First-principles data

formula	space group	system	functional	result
C2 Pt1 Rb2	#164	-	GW (G₀W₀@LDA)	computed bandgap 1.57 eV
MgO	Fm-3m	P substituting for O, 1 in 16	optB88-vdW	net spin magnetisation per cell 1 Bohr magnetons; maximum spin magnetic moment on a single atom 0.482 Bohr magnetons